DFT results

formula	space group	theory	adsorption energy of CO by RPBE [eV]
Sb8Te3(01-111)	R-3m	RPBE	-0.01